Calculated properties

Task: estimate the r2SCAN result for CoTe2 (space group Pa-3).
Answer: volume of the unit cell (12 atoms) 248.6 Å³

Q: What does r2SCAN give for NbOF (space group P-1)?
A: The volume of the unit cell is 498.6 Å³, the number of atoms in the cell is 36 and the volume per atom is 13.85 Å³.

Task: estimate the LDA result for lonsdaleite silicon.
Answer: volume of the unit cell (4 atoms) 78.22 Å³ and volume per atom 19.56 Å³

Task: estimate the r2SCANh result for CaGa4N4 (space group P-3m1).
Answer: volume of the unit cell (Z = 1) 111.3 Å³

Task: estimate the HISS result for Cu9Pd2Li (space group P-3m1).
Answer: volume of the unit cell 152.0 Å³, number of formula units Z 1 and volume per atom 12.66 Å³

Task: estimate the PBEsol result for AlBP2 (space group P-4m2).
Answer: volume of the unit cell (4 atoms) 62.78 Å³

Q: What does r2SCAN give for Cu2SrNaF7 (space group C2/c)?
A: The volume of the unit cell is 580.8 Å³, the number of formula units Z is 4 and the volume per atom is 13.20 Å³.

Task: estimate the PBEsol result for Zn3Fe2Ce (space group P6/mmm) (remark: doubtful).
Answer: volume of the unit cell (6 atoms) 91.13 Å³

Q: What does r2SCAN give for orthorhombic copper germanium selenide?
A: The volume of the unit cell (Z = 2) is 258.9 Å³ and the volume per atom is 21.57 Å³.

Q: What does r2SCAN+rVV10 give for SnHg2Se4 (space group I-4)?
A: The volume of the unit cell is 394.4 Å³ and the number of atoms in the cell is 14.

Task: estimate the WC result for Sr2AuP (space group R-3m) (remark: doubtful: it relaxed to a cell whose proportions differ from the given one's by over 8%).
Answer: volume of the unit cell (hexagonal axes) 351.1 Å³ and number of atoms in the cell 12

Task: estimate the r2SCAN result for Nb2LiS4 (space group P-3m1).
Answer: volume of the unit cell (Z = 1) 124.3 Å³ and volume per atom 17.76 Å³

Task: estimate the PBEsol result for VNi47Ge16 (space group I4/mmm).
Answer: volume of the unit cell (Z = 2) 1409 Å³

Task: estimate the r2SCAN+rVV10 result for ErBiS3 (space group Pnma).
Answer: volume of the unit cell 452.6 Å³, number of atoms in the cell 20 and volume per atom 22.63 Å³

Task: estimate the PBEsol result for Ga6MoNb (space group P4/mmm).
Answer: volume of the unit cell 120.9 Å³, number of atoms in the cell 8 and volume per atom 15.11 Å³

Q: What does PBEsol give for RuTi4 (space group P-1)?
A: The volume of the unit cell is 77.60 Å³ and the number of formula units Z is 1.

Q: What does r2SCAN+rVV10 give for MoGa2O6 (space group Pbcn)?
A: The volume of the unit cell (Z = 4) is 363.6 Å³.

Task: estimate the PET-MAD-S 1.6+D3(BJ) (machine-learned potential) result for zircon-type LuVO4 (space group I41/amd).
Answer: volume of the unit cell (Z = 4) 303.2 Å³ and volume per atom 12.64 Å³

Q: What does r2SCAN give for Fe2TaB2 (space group P4/mbm)?
A: The volume of the unit cell is 102.1 Å³ and the number of formula units Z is 2.

Task: estimate the optB88-vdW result for IrMo (space group P4/mmm).
Answer: volume of the unit cell (Z = 1) 30.09 Å³

Q: What does SevenNet-0 (machine-learned potential) give for La2NAs (space group P4/nmm)?
A: The volume of the unit cell (8 atoms) is 198.8 Å³.

Task: estimate the MACE-MPA-0 (machine-learned potential) result for HfZr2GeO8 (space group I-4).
Answer: volume of the unit cell (Z = 2) 270.6 Å³ and volume per atom 11.28 Å³

Q: What does PBE give for orthorhombic manganese phosphide (space group Pnma)?
A: The volume of the unit cell is 95.80 Å³, the number of formula units Z is 4 and the volume per atom is 11.97 Å³.

Task: estimate the r2SCAN result for Ca4Ir7Ge6 (space group Im-3m).
Answer: volume of the unit cell 580.4 Å³, number of atoms in the cell 34 and volume per atom 17.07 Å³

Q: What does r2SCAN give for FeScSi (space group Pnma)?
A: The volume of the unit cell (Z = 4) is 185.4 Å³.

Task: estimate the r2SCAN result for RhYH3 (space group Cmcm).
Answer: volume of the unit cell 200.6 Å³ and number of atoms in the cell 20

Q: What does OFR2 give for molybdenum dinitride (space group P-6m2)?
A: The volume of the unit cell (3 atoms) is 28.36 Å³.

Task: estimate the PBEsol result for Al4Cu4Te3SeS4 (space group P1).
Answer: volume of the unit cell 344.4 Å³ and number of formula units Z 1

Task: estimate the r2SCAN result for PbLi2O2 (space group P212121).
Answer: volume of the unit cell 268.8 Å³ and number of formula units Z 4

Q: What does SevenNet-l3i5 (machine-learned potential) give for NiGa4 (space group P3121)?
A: The volume of the unit cell (Z = 3) is 246.1 Å³ and the volume per atom is 16.41 Å³.

Task: estimate the HSE06 result for CsCl-type thallous bromide.
Answer: volume of the unit cell (Z = 1) 65.66 Å³

Task: estimate the GFN1-xTB (tight binding) result for SnGeSi18 (space group Cm).
Answer: volume of the unit cell 899.9 Å³, number of formula units Z 2 and volume per atom 22.50 Å³